formula  space group  functional  remark  result
Co<sub>2</sub>Ni<sub>3</sub>Ag  P4/mmm  MACE-MPA-0 (machine-learned potential)  -  cell volume V 72.73 Å³; number of formula units Z 1
Al<sub>4</sub>PAs<sub>3</sub>  Cm  DFT-r2SCAN  -  cell volume V 355.9 Å³; number of formula units Z 2
wurtzite CdS  P63mc  PET-OMAD-S (machine-learned potential)  -  cell volume V (Z = 2) 99.01 Å³
SrPb<sub>2</sub>NdGaTi<sub>3</sub>O<sub>12</sub>  P2<sub>1</sub>  DFT-r2SCAN  -  cell volume V 481.6 Å³; number of atoms in the cell 40
MgSc<sub>2</sub>Rh  P4/mmm  mBEEF  -  cell volume V (4 atoms) 80.02 Å³
Ba<sub>3</sub>BiN  P6<sub>3</sub>/mmc  DFT-HSE06  -  cell volume V (10 atoms) 343.7 Å³
KCrO<sub>2</sub>  P6<sub>3</sub>/mmc  MACE-MPA-0 (machine-learned potential)  not the ground state  cell volume V (8 atoms) 102.1 Å³; volume per atom 12.77 Å³
WPd<sub>2</sub>Au  R-3m  OFR2  -  cell volume V (hexagonal axes) 185.7 Å³; number of atoms in the cell 12
Mn2RuGa  F-43m  DFT-r2SCAN  -  cell volume V 221.9 Å³; number of formula units Z 4
Pt2Al3  P-3m1  DFT (LDA)  -  cell volume V (5 atoms) 77.59 Å³
Si<sub>2</sub>C  Pna2<sub>1</sub>  DFT-r2SCAN  -  cell volume V (12 atoms) 156.6 Å³
CsCoZr<sub>3</sub>SiS<sub>3</sub>  R-3m  DFT-r2SCAN  -  cell volume V (hexagonal axes, Z = 6) 1105 Å³; volume per atom 20.46 Å³
Ta<sub>3</sub>W<sub>2</sub>Rh  P4/mmm  DFT-HSE06  -  cell volume V 98.96 Å³; number of formula units Z 1
Fe<sub>3</sub>Ni<sub>7</sub>  C2/m  DFT-PBEsol  -  cell volume V 212.8 Å³; number of atoms in the cell 20
LiMgCl<sub>3</sub>  Imm2  r2SCAN+rVV10  -  cell volume V (Z = 2) 199.0 Å³
MgHfAu<sub>4</sub>Zn<sub>2</sub>  P4/mmm  DFT (LDA)  -  cell volume V (8 atoms) 130.6 Å³; volume per atom 16.32 Å³